Simulation summary

When ordered LiIn0.5Ga0.5SeTe [C2, monoclinic] is calculated with DFT (PBEsol) (remark: without LO-TO splitting), the highest-frequency Γ mode without LO–TO splitting is 347 cm-1.